First-principles data

Crystal, Space group, System, experiment, Theory, Remark, Result
tetragonal Au3Ge, I4/mmm, -, -, r2SCAN, -, average volume per atom 17.7 A^3/atom
tetragonal Ta2Se(001) on GaSe(0001) [P63/mmc], -, -, -, r²SCAN+rVV10 with HSE06 band edges, this method failed a lab check: a barrier's change between two metals on one substrate, Schottky barrier Φ_n 0.22 eV; Schottky barrier Φ_p 1.58 eV
AlWO4, C2/m, temperature: 300, -, Boltzmann equation in r²SCAN, -, "Tr(κ_L)/3 at 300 K from DFT (r2SCAN) and the Boltzmann transport equation 33.89 W/mK; smallest principal value of the lattice thermal conductivity tensor at 300 K from the Boltzmann transport equation with r²SCAN 19.57 W/mK; κ_L,max/κ_L,min at 300 K (r2SCAN, BTE) 2.41; ⟨Γ/ω⟩ (phonon BTE, r2SCAN, 300 K) 0.87 %; wave-like tunneling fraction of the lattice thermal conductivity at 300 K from the Boltzmann transport equation with r2SCAN 1.39 %"
cubic TiNiSn(110)/cubic Li2Te(111) heterostructure, -, -, -, r²SCAN+rVV10 with HSE06 band edges, -, band offset VBM(TiNiSn) − VBM(Li2Te) 1.49 eV; band offset CBM(TiNiSn) − CBM(Li2Te) -0.83 eV
orthorhombic UO2(NO3)2·6H2O, Cmc21, -, "refractive index 1.4967 (orthorhombic, at 589 nm, single value listed), refractive index 1.4967 (orthorhombic, at 589 nm, 298 K)", r²SCAN+rVV10 shifted to the HSE06 gap, -, index of refraction for a-polarized light (589 nm) 1.62; index of refraction for b-polarized light (589 nm) 1.68; refractive index along the c axis at 589 nm 1.59
rhombohedral Th2Fe17H3, R-3m, -, -, r2SCAN, -, g(E_F) 0.52 per eV per atom
V3CrGa2C2, P3m1, -, -, r2SCAN, -, magnetic moment 0.00 μB/atom
Pd3P2S8, P-3m1, "interstitial Cu, in the growth that favours it most", -, r²SCAN+rVV10 with HSE06 band edges, -, formation energy with the Fermi level at midgap 0.90 eV
portlandite (calcium hydroxide), -, -, "a = 3.593, c = 4.909 Å (portlandite (CdI2 type), 299 K, X-ray diffraction)", PBE0, -, length of lattice vector a 3.597 Å; lattice parameter c 4.977 Å
TlAg3Cl2F6, C2/m, -, -, r2SCAN, -, E above hull 48 meV atom⁻¹; cohesive energy per atom 2.85 eV per atom; density ρ 5.67 g/cm3; spin-orbit-corrected formation energy per atom -1.291 eV per atom
cubic Rb2HgTe, Fm-3m, -, -, r²SCAN+rVV10, -, E above hull 6 meV atom⁻¹; cohesive energy per atom 2.12 eV per atom; density ρ 5.39 g/cm3; spin-orbit-corrected formation energy per atom -0.878 eV per atom
tetragonal bismuth phosphate (BiPO4), I41/amd, -, -, r2SCAN, -, m_h (∥ ab) 1.4 m_0; hole effective mass along [001] 2.4 m_0
tetragonal Sr3Ga2O6, I4/mmm, -, -, HSE06, -, calculated bandgap 2.90 eV
hexagonal Ba6EuCl2F12, P-6, -, -, HSE06, -, calculated bandgap 3.31 eV
hexagonal AgZn3, P63/mmc, -, -, r2SCAN, -, free-carrier plasma frequency 8.38 eV; rms electron group velocity at E_F 13.6 ×10⁵ m/s; ρ_0 × λ 10.0 ×10⁻¹⁶ Ω m²; lowest Drude plasma frequency 8.34 eV; maximum plasma energy ħω_p 8.44 eV; ρλ product along the best axis 9.46 ×10⁻¹⁶ Ω m²
monoclinic ordered Ba0.25Sr0.75ZrO3, Pm, -, -, r2SCAN, -, incompressibility 158 GPa
cubic FrVN2, Fd-3m, -, -, r²SCAN shifted to the HSE06 gap, -, long-wavelength index of refraction 3.34; ε_inf 11.2; refractive index at 589 nm 3.13; direct optical absorption onset E_onset at 1 μm⁻¹ 1.25 eV; calculated absorption onset relative to the band gap 0.02 eV; direct optical absorption onset E_onset at 10 μm⁻¹ 1.49 eV
monoclinic ZnMnO(PO4), C2/c, -, -, r²SCAN+U, -, "bandgap pressure coefficient α_P 44.7 meV/GPa; calculated volume deformation potential of the band gap a_V -6.30 eV; calculated change in the smallest direct energy gap per unit volumetric strain -6.30 eV; relative change in magnetic moment per unit volumetric strain, (dM/M)/(dV/V) 0.17; hydrostatic bulk modulus 141 GPa"
tetragonal Y5Co2Cu, I4/mcm, -, -, r2SCAN, -, magnetic moment 0.00 μB/atom
NdMn6Ge6, P6/mmm, -, -, r2SCAN, -, shear elastic modulus 86 GPa
β-PtO2, Pnnm, -, PtO2 (phase not stated): density 10200 kg/m³ (298 K), r²SCAN+U, -, density ρ 11.73 g/cm3
orthorhombic beryllium silicon nitride, -, "O replacing N, 4a position with (x, y, z) = (0.08, 0.13, 0.38)", -, r²SCAN with HSE06 band edges, -, PL band width W(300 K) for hole capture by the -1 state 0.92 eV
tetragonal Cs4InSbBr12, P4/mmm, -, -, r²SCAN+rVV10, -, NN Sb–Br separation 2.58 Å; NN In–Br separation 2.68 Å; NN Cs–Br separation 3.67 Å
tetragonal CaZn3Al, I4mm, pressurized to 2 GPa, -, PBEsol, -, lowest zone-center optical phonon frequency (negative if imaginary) 74.26 cm^-1